{"formula": "Mg2Pd3Zn", "sg": "P4/mmm", "xc": "MS-B86bl", "cell volume V [Å³]": 91.31, "number of atoms in the cell": 6}